* Fe2Ni2Cu [C2/m]: r²SCAN Fe-3d N(EF) per eV per Fe atom 0.62, Ni-3d N(EF) per eV per Ni atom 0.51, Cu-3d N(EF) per eV per Cu atom 0.13
* GaHg2CuSe3S [P1, #1]: HSE06 computed band gap Eg 0.6 eV